Q: What does a learned potential, harmonic, at constant volume, on a structure that the potential relaxed and DFT didn't give for PdAsS [P213]?
A: The constant-volume heat capacity C_V at 298 K (MLIP, harmonic approximation) is 68.7 J/(mol K).